First-principles data

We ran HSE06+D3 on C2H4P4 (Cc) and found that its cell volume (Z = 4) is 711.4 Å³ and its volume per atom is 17.78 Å³. We ran DFT-PBE on SnHgMn2 (Pmmm) and found that its cell volume (Z = 1) is 72.13 Å³. We ran DFT-PBEsol on Ge4Si (Imm2) and found that its cell volume (20 atoms) is 443.5 Å³. We ran PET-OMat-S (machine-learned potential) on RbKDy2S4 (C2/m) and found that its cell volume is 431.5 Å³ and its number of atoms in the cell is 16. We ran MACE-MPA-0 (machine-learned potential) on AlRu (Pm) and found that its cell volume (8 atoms) is 111.2 Å³. When TaPt4 (I4/m) is calculated with EAM (force field), the cell volume (10 atoms) is 156.7 Å³. We ran DFT (LDA) on IrAsSe (P213) and found that its cell volume (Z = 4) is 206.5 Å³ and its volume per atom is 17.21 Å³. We ran DFT-PBEsol on Cd4SSe2Te (Cm) and found that its cell volume is 457.5 Å³, its number of formula units Z is 2 and its volume per atom is 28.59 Å³. When WMo3O12 (Pm) is calculated with DFT-r2SCAN, the cell volume is 226.1 Å³, the number of formula units Z is 1 and the volume per atom is 14.13 Å³. We ran DFT-r2SCAN on CuFeSe2 (P-42m) and found that its cell volume (8 atoms) is 166.7 Å³. We ran r2SCAN+D4 on BF3 (P41212) and found that its cell volume (16 atoms) is 209.1 Å³ and its volume per atom is 13.07 Å³. When Co12Pt4C (Im-3m) is calculated with DFT-r2SCAN, the cell volume (34 atoms) is 394.1 Å³.